Simulation summary

* BaInP(101) slab in Pnma, outermost layer Ba (out of BaP), subsurface P (out of BaP) and Ba: r2SCAN+rVV10 directionally averaged tensile surface stress 0.7 N/m
* Al4EuIrSi2(102) slab in P4/mmm, outermost layer Al, subsurface Si: r2SCAN directionally averaged tensile surface stress 1.2 N/m
* LaRu2P2 in I4/mmm, (001) surface, ending in half a plane of La over P: r2SCAN directionally averaged tensile surface stress 0.4 N/m
* Ga5Mg2(101) slab in I4/mmm, outermost layer Ga, subsurface 2 Ga: r2SCAN directionally averaged tensile surface stress 0.8 N/m
* ZnSe2O5 in C2/c, (110) surface, ending in Se over O: r2SCAN directionally averaged tensile surface stress 1.0 N/m
* YNiAl4Ge2 in R-3m, (0001) surface, ending in half a plane of Y over Ge: r2SCAN directionally averaged tensile surface stress 0.3 N/m
* silver tetrafluoroaurate (AgAuF4) in I4/mcm, (001) facet, outermost layer half a layer of Au, subsurface 2 F: r2SCAN directionally averaged tensile surface stress -0.5 N/m
* B8Nb7Ru6(10-10) slab in P6/m, outermost layer Ru, subsurface NbRu: r2SCAN directionally averaged tensile surface stress 3.7 N/m